Within r²SCAN, NaPrSe2 (R-3m) is found to have a volume of the conventional unit cell (hexagonal axes, 12 atoms) of 333.4 Å³.